MgPd5Au6 [Immm] was studied in r2SCAN, where its reflectivity at 450 nm equals 51 %, its reflectivity at 550 nm equals 56 %, its reflectivity at 633 nm equals 60 % and its reflectivity at 650 nm equals 61 %.

CoCuNb4W2 [#166] was studied in SevenNet-0 (machine-learned potential), where its G_H equals 28.30 GPa, its Hill-averaged Young's modulus equals 81.24 GPa, its elastic stiffness constant C11 equals 252.3 GPa, its elastic stiffness constant C12 equals 192.6 GPa, its elastic stiffness constant C13 equals 180.4 GPa and its elastic stiffness constant C33 equals 268.5 GPa.

Within r2SCAN, In2O5Sn [#62] (T = 300 K) is found to have an upper cut-off frequency enclosing 50% of the integrated spectral thermal conductivity κ(ω) of 45 cm⁻¹ and an upper cut-off frequency enclosing 90% of the integrated spectral thermal conductivity κ(ω) of 218 cm⁻¹.

Hole carriers in AsMgPSr2 [#36] was studied in r2SCAN + SOC, where its Seebeck coefficient (1e+18 cm⁻³ doping, 900 K) equals 658 μV/K, its Seebeck coefficient (1e+19 cm⁻³ doping, 900 K) equals 461 μV/K, its Seebeck coefficient (1e+20 cm⁻³ doping, 900 K) equals 271 μV/K and its Seebeck coefficient (1e+21 cm⁻³ doping, 900 K) equals 120 μV/K.

Within HSE06, GaNaTe4Zn2 [#121] is found to have a calculated E_g^dir of 1.98 eV.

F5In2Sc [#15] was studied in r2SCAN shifted to the HSE06 gap, where its n (λ = 589 nm, E at 24° to c) equals 1.87, its refractive index at 589 nm for light polarized at 58° to a equals 1.96 and its real part of the refractive index for E ∥ b at 589 nm equals 2.27.

Hf3HgPd12 [#123] was studied in r2SCAN, where its ΔE_f equals -0.74 eV/atom.

CoFeGe4 [#140] was studied in r2SCAN + SOC, where its iron orbital moment m_orb for S ∥ c equals 0.078 μ_B.

Within PBEsol, C2RuSc [#129] (lattice parameters set to ScFeC2 values) is found to have an average nearest-neighbor distance of 1.727 angstrom.

CaF6Rb4 [#167] was studied in r2SCAN, where its electron band mass equals 0.55 mₑ.

Within PBEsol, Al2RuCu [Fm-3m] is found to have a mean atomic volume of 13.0 Å3/atom.

Within r2SCAN+rVV10, Lu2CdSe4 [Fd-3m] (at 300 K) is found to have a lattice component of thermal conductivity (κ_l) of 3.8 W/mK, a lattice contribution to thermal conductivity in the isotopically pure limit of 3.9 W/mK, a κ_L at 100 nm grain size of 1.8 W/mK, a phonon thermal diffusivity D_ph of 2.6 mm²/s, a C_V per unit volume of 1.47 MJ/(m³ K) and a heat-capacity-weighted relative anharmonic linewidth (% of phonon frequency) of 1.7.

lead titanate [#74] was studied in r2SCAN, where its electron density-of-states effective mass equals 5.6 mₑ, its CB effective density of states at 300 K equals 3.4e+20 cm⁻³, its energy separation to the next conduction band equals 0.00 eV, its effective hole mass equals 0.53 mₑ, its m*_DOS,h equals 1.2 mₑ and its effective density of states at the valence band edge at 300 K equals 3.3e+19 cm⁻³.

Se2Te [#5] was studied in r2SCAN+rVV10 shifted to the HSE06 gap, where its long-wavelength refractive index equals 3.85, its electronic contribution to the dielectric constant equals 14.8, its n at 589 nm equals 4.54, its long-wavelength birefringence equals 0.815, its birefringence at 589 nm equals 1.187 and its direct absorption onset at α = 1 μm⁻¹ equals 1.26 eV.

Within PBEsol+U, CuMnO3 [#2] is found to have a strongest infrared line wavenumber of 499 cm⁻¹, an IR intensity of the most intense mode of 977 km/mol, an infrared intensity sum of 3821 km/mol and a largest ω_LO among the polar modes of 681 cm⁻¹.

HfN2OZr [#107] was studied in PET-OMat-S+D3(BJ) (machine-learned potential), where its G_H equals 35.16 GPa, its Hill-averaged Young's modulus equals 98.19 GPa, its elastic stiffness constant C11 equals 184.2 GPa, its elastic stiffness constant C12 equals 139.7 GPa, its elastic stiffness constant C13 equals 130.8 GPa and its elastic stiffness constant C33 equals 263.4 GPa.